Formula, Symmetry, Method, "Constant-volume heat capacity (Cv, 50 K) [J/(mol K)]", "Constant-volume heat capacity (Cv, 100 K) [J/(mol K)]", "Constant-volume heat capacity (Cv, 200 K) [J/(mol K)]", "Constant-volume heat capacity (Cv, 298 K) [J/(mol K)]", "Constant-volume heat capacity (Cv, 600 K) [J/(mol K)]", "Constant-volume heat capacity (Cv, 1000 K) [J/(mol K)]"
C₈H₁₀CoN₄O₆S₂, P1̄, r²SCAN+rVV10, 62, 143, 254, 341, 521, 629
BaDy₂MnO₅, Pnma, r²SCAN+U, 41.4, 95.4, 161.1, 189.9, 214.2, 220.5